Simulation summary

Task: estimate the r2SCAN with spin–orbit coupling result for p-type transport in thallium holmium sulfide (TlHoS2) (space group #166).
Answer: highest power factor normalised by the relaxation time at 300 K 2.9 ×10¹⁰ W/(m K² s), highest power factor normalised by the relaxation time at 600 K 8.0 ×10¹⁰ W/(m K² s) and highest power factor normalised by the relaxation time at 900 K 15 ×10¹⁰ W/(m K² s)

Task: estimate the r2SCAN+U result for Sr2La6Cu7FeO20 (space group #6).
Answer: cell volume per atom 13 Å³ per atom

Task: estimate the HSE result for the (101) surface of LaCuOS (space group P4/nmm) (ending in La over CuO, from the bulk band edges).
Answer: surface ionization energy 3.2 eV

Task: estimate the r²SCAN result for lithium samarium europium oxide (LiSmEu2O4) (space group #62) (evaluated at temperature T = 600 K).
Answer: phonon frequency below which 50% of the heat is carried 49 cm^-1 and phonon frequency below which 90% of the heat is carried 149 cm^-1

Q: What does r2SCAN with HSE06 band edges give for an Al substitutional on Mg (AlMg) in MgCN2 (space group #166)?
A: The spectral width of the emission at T = 300 K (h⁺ capture, initial q = 0) is 1.14 eV.

Task: estimate the r²SCAN result for the V-Co-Ga compound VCo4Ga3 (space group #139).
Answer: logarithmic volume derivative of the magnetic moment 1.91 and K 186 GPa

Q: What does r2SCAN+U give for CaFeP2O7 (space group #2)?
A: The V_zz at the Ca nucleus is 3.86 ×10²¹ V/m², the quadrupole asymmetry parameter for calcium is 0.37, the magnitude of the Ca quadrupole coupling constant is 3.81 MHz, the highest zero-field quadrupole resonance frequency of the Ca nuclei is 0.805 MHz, the V_zz at the Fe nucleus is 17.7 ×10²¹ V/m² and the quadrupole asymmetry parameter for iron is 0.33.

Q: What does r2SCAN+U+rVV10 give for cesium manganese indium chloride (CsMnInCl4) (space group #11)?
A: The magnitude of the Mn quadrupole coupling constant is 10.9 MHz, the highest zero-field quadrupole resonance frequency of the Mn nuclei is 3.05 MHz, the V_zz at the In nucleus is -5.31 ×10²¹ V/m², the quadrupole asymmetry parameter for indium is 0.56, the magnitude of the In quadrupole coupling constant is 99.1 MHz and the highest zero-field quadrupole resonance frequency of the In nuclei is 16.1 MHz.

Task: estimate the HSE result for a Bi substitutional on Sb (BiSb) in copper antimonide (Cu5Sb) (space group #12) (1 in every 6 substituted) (remark: doubtful: it includes the strain energy of another functional's geometry).
Answer: substitution energy E_sub 0.7 eV

Q: What does r²SCAN give for Ge and Hf on each other's sites in Hf5Ge3 (space group P63/mcm) (charge: 0) (remark: ends as another defect, in which an exchanged atom lies far from the site that it was given)?
A: The ΔE for site exchange of a nearby atom pair is 4.73 eV.

Q: What does r²SCAN give for the Sc-Ir-Al compound Sc6Ir7Al16 (space group #225)?
A: The DOS(E_F) is 0.47 per eV per atom.

Task: estimate the r2SCAN+rVV10 result for nickel cobalt telluride (NiCoTe2) (space group #72).
Answer: C11 83.5 GPa, C12 20.2 GPa, C13 23.5 GPa, C22 44.3 GPa, C23 18.0 GPa and C33 89.6 GPa

Task: estimate the r²SCAN result for yttrium gallium silicide (Y2GaSi2) (space group #127).
Answer: ħω_p 3.96 eV, Fermi-surface rms average of v_F 6.26 ×10⁵ m/s, product of resistivity and mean free path 20.4 ×10⁻¹⁶ Ω m², minimum plasma energy ħω_p 3.70 eV, largest principal plasma frequency 4.08 eV and electrical resistivity times electron mean free path (ρ·λ) for transport along the best axis 19.7 ×10⁻¹⁶ Ω m²

Q: What does r²SCAN give for YRhPdSn (space group F-43m)?
A: The G-modulus is 32.1 GPa, the Young's modulus E is 89.2 GPa, the Poisson's ratio is 0.39, the volumetric mass density is 9.28 g/cm^3, the K is 132 GPa and the universal anisotropy index A^U is 0.35.

Q: What does PBEsol+D3(BJ) give for Cs2N3Br (space group #127)?
A: The electron effective mass is 0.83 m_0.

Task: estimate the r²SCAN result for lanthanum nickel indium germanide (La4Ni2InGe4) (space group #12).
Answer: formation energy per atom -0.8 eV atom⁻¹